Computed values

D019 Ti₃Sn (P6₃/mmc) by DFT (PBEsol) -> unit cell volume (8 atoms) 138.4 Å³
KCo2Al9 (P6/mmm) by r2SCAN meta-GGA -> unit cell volume 210.1 Å³, number of formula units Z 1, volume per atom 17.51 Å³